Computed values

Task: estimate the r²SCAN+U+rVV10 result for W3Sb2O12 (P6_3).
Answer: unit cell volume (34 atoms) 559.6 Å³